We ran r²SCAN on ScPd6Bi (P4/mmm, #123) and found that its unscreened plasma energy of free electrons is 3.44 eV, its sunlight absorbed by an opaque piece is 41 %, its daylight through a 10 nm film is 15 %, its width of hyperbolic range is 0.00 eV and its mean interband ε2 from 800 to 2500 nm is 35.

We ran r²SCAN on HoNiAl2 (Cmcm, #63) and found that its unscreened plasma energy of free electrons is 3.98 eV, its least unscreened plasma energy over polarisations is 3.14 eV, its lowest plasmon is 15.11 eV, its plasmonic quality −ε1/ε2 at 633 nm is 0.09, its sunlight absorbed by an opaque piece is 43 % and its daylight through a 10 nm film is 24 %.

When Sc2Cu2Ga3 (Cmcm, #63) is calculated with r²SCAN, the unscreened plasma energy of free electrons is 3.28 eV, the least unscreened plasma energy over polarisations is 2.85 eV, the lowest plasmon is 14.31 eV, the plasmonic quality −ε1/ε2 at 633 nm is 0.03, the sunlight absorbed by an opaque piece is 43 % and the daylight through a 10 nm film is 27 %.

When YRh2Zn (P4/mmm, #123) is calculated with r²SCAN, the unscreened plasma energy of free electrons is 4.82 eV, the least unscreened plasma energy over polarisations is 3.82 eV, the lowest plasmon is 6.94 eV, the plasmonic quality −ε1/ε2 at 633 nm is 0.01, the sunlight absorbed by an opaque piece is 46 % and the daylight through a 10 nm film is 23 %.

When TiNiAuAl (F-43m, #216) is calculated with r²SCAN, the unscreened plasma energy of free electrons is 4.50 eV, the lowest plasmon is 14.38 eV, the sunlight absorbed by an opaque piece is 48 %, the daylight through a 10 nm film is 30 % and the mean interband ε2 from 800 to 2500 nm is 26.

When Ba2Cu5Zn12 (R-3m, #166) is calculated with r²SCAN, the unscreened plasma energy of free electrons is 3.97 eV, the least unscreened plasma energy over polarisations is 3.53 eV, the lowest plasmon is 11.23 eV, the plasmonic quality −ε1/ε2 at 633 nm is 0.54, the sunlight absorbed by an opaque piece is 28 % and the daylight through a 10 nm film is 20 %.

When Sr2PtAu3Zn4 (P-4m2, #115) is calculated with r²SCAN, the unscreened plasma energy of free electrons is 5.17 eV, the least unscreened plasma energy over polarisations is 3.64 eV, the lowest plasmon is 10.49 eV, the plasmonic quality −ε1/ε2 at 633 nm is 0.87, the sunlight absorbed by an opaque piece is 28 % and the daylight through a 10 nm film is 31 %.

We ran r²SCAN on RbIn4 (I4/mmm, #139) and found that its unscreened plasma energy of free electrons is 4.60 eV, its least unscreened plasma energy over polarisations is 2.80 eV, its lowest plasmon is 10.14 eV, its sunlight absorbed by an opaque piece is 40 %, its daylight through a 10 nm film is 21 % and its width of hyperbolic range is 0.00 eV.

When YCo4Sn2Ge4 (I-42m) is calculated with r²SCAN, the unscreened plasma energy of free electrons is 2.53 eV, the least unscreened plasma energy over polarisations is 1.92 eV, the lowest plasmon is 17.22 eV, the sunlight absorbed by an opaque piece is 51 %, the daylight through a 10 nm film is 17 % and the width of hyperbolic range is 0.00 eV.

We ran r²SCAN on Ba2CaPd4In3 (P-4m2) and found that its unscreened plasma energy of free electrons is 3.72 eV, its least unscreened plasma energy over polarisations is 3.32 eV, its lowest plasmon is 9.59 eV, its plasmonic quality −ε1/ε2 at 633 nm is 0.71, its sunlight absorbed by an opaque piece is 39 % and its daylight through a 10 nm film is 46 %.

When W2Cr3Si (R-3m) is calculated with r²SCAN, the unscreened plasma energy of free electrons is 3.50 eV, the least unscreened plasma energy over polarisations is 3.11 eV, the sunlight absorbed by an opaque piece is 39 %, the daylight through a 10 nm film is 17 %, the width of hyperbolic range is 0.00 eV and the mean interband ε2 from 800 to 2500 nm is 46.

We ran r²SCAN on La2Ga3 (Cmce) and found that its unscreened plasma energy of free electrons is 3.31 eV, its least unscreened plasma energy over polarisations is 1.89 eV, its lowest plasmon is 12.66 eV, its sunlight absorbed by an opaque piece is 42 %, its daylight through a 10 nm film is 17 % and its width of hyperbolic range is 0.00 eV.